First-principles data

Task: estimate the r²SCAN result for TiTa₅Sn₂ (P4̄m2, #115).
Answer: electrons per atom (filled shells, Sn 5p) 3.0 and band centre from the Fermi level (filled shells, Sn 5p) -3.53 eV

Task: estimate the r²SCAN result for LiAgS₄O₁₄ (P1̄, #2).
Answer: electrons per atom (filled shells, Ag 4d) 9.2, band centre from the valence band top (filled shells, Ag 4d) -3.36 eV, electrons per atom (filled shells, S 3p) 1.3, band centre from the valence band top (filled shells, S 3p) -6.07 eV, electrons per atom (filled shells, O 2p) 4.8 and band centre from the valence band top (filled shells, O 2p) -2.72 eV